The 119Sn Mössbauer spectrum of IrPdZnSn [I-4m2] was studied in DFT (r2SCAN), where its isomer shift against CaSnO3 or SnO2 (Sn) equals 1.23 mm/s, its quadrupole splitting (Sn) equals 0.50 mm/s, its field gradient Vzz (Sn) equals -6.03 ×10²¹ V/m² and its field gradient's asymmetry (Sn) equals 0.00.
Within DFT (r2SCAN), monoclinic Mg-Ag-Au compound MgAgAu4 [C2/m, No. 12] is found to have a states at the Fermi level of 0.26 per eV per atom.
Within DFT (r2SCAN), tetragonal tantalum tungsten ruthenium boride Ta2WRu5B2 [P4/mbm, No. 127] is found to have an interband ε2 (3 eV) of 33 and an interband ε2 (5 eV) of 15.
Within rVV10, a 2D sheet of monoclinic Sn3Ge2S2Se8 [Cm, No. 8] (1 monolayer) is found to have a cleavage energy of 0.40 J/m².
Within DFT (r2SCAN), monoclinic Mg-Ru compound MgRu5 [C2/m, No. 12] is found to have a volume of 14.3 Å³ per atom.
P-4m2 CdZnTe2 (001) [zincblende (100)]/I4/mmm Ba2SnO4 (001) was studied in r²SCAN+rVV10, where its work of separation equals 0.63 J/m², its shortest distance across equals 1.92 Å and its interface dipole equals 2.67 eV.
A silver dopant on an aluminum site (Ag_{Al}) (4-fold site) in brownmillerite Al2Ca2O5 (substitution level 1/8) was studied in DFT (r2SCAN), where its lattice constant a equals 14.86 Å, its lattice constant b equals 5.335 Å, its lattice constant c equals 5.221 Å, its mean distance from the doped site to its 4 nearest neighbours equals 2.081 Å and its change in volume per atom equals 1.908 %.
Within DFT (r2SCAN), rhombohedral Hf-Cu-Pd-Zn compound HfCuPd3Zn [R3m, No. 160] is found to have a lowest optical phonon at the zone centre (negative if imaginary) of -80.65 cm⁻¹.
Within r²SCAN with spin–orbit coupling, tetragonal Hf-Mn-Ir compound Hf5Mn4Ir [P4/mmm, No. 123] is found to have a magnetic anisotropy constant of 0.60 MJ/m³ and a magnetic anisotropy energy of 0.31 meV per magnetic atom.
Within DFT (r2SCAN), hexagonal AuLa3GeS7 [P63, No. 173] is found to have a bulk over shear modulus of 1.95, a longitudinal sound speed of 4.54 km/s, a transverse sound speed of 2.50 km/s, a mean sound speed of 2.79 km/s, a Debye temperature of 290 K and a minimum lattice thermal conductivity of 0.65 W/(m K).
trigonal barium palladium bismuth antimonide Ba3Pd4Bi2Sb2 [P-3m1, No. 164] was studied in r²SCAN+rVV10, where its formation energy equals -0.78 eV per atom.
YAsTe [P4/nmm] (at 4.5 GPa) was studied in vdW-DF2, where its volume equals 26.0 Å³ per atom.
monoclinic calcium bismuth oxide Ca2Bi10O17 [Cm, No. 8] was studied in r²SCAN+rVV10 shifted to the HSE06 gap, where its refractive index at 589 nm (at 6° from c) equals 2.32, its refractive index at 589 nm (nearly perpendicular to the bc plane) equals 2.44 and its refractive index at 589 nm (along b) equals 2.46.
hexagonal Ca-Zr-Ir compound Ca2ZrIr3 [P63/mmc, No. 194] was studied in DFT (r2SCAN), where its superconducting temperature at other mu star (0.10) equals 15 K and its superconducting temperature at other mu star (0.16) equals 12 K.
Within hybrid DFT (HSE06), delafossite InCuO2 ([1-100], [11-20] shear strain component = +3%) is found to have a calculated smallest direct gap of 2.630 eV, an energy relative to the unstrained cell of 2.187 meV/atom and a shear stress of 1.704 GPa.
Within r²SCAN+U, monoclinic K2VCO7P [P21/m, No. 11] is found to have a field gradient Vzz (K) of 1.84 ×10²¹ V/m², a field gradient's asymmetry (K) of 0.41, a quadrupole coupling size (K) of 2.69 MHz, a highest NQR line (K) of 1.38 MHz, a field gradient Vzz (V) of -7.29 ×10²¹ V/m² and a field gradient's asymmetry (V) of 0.41.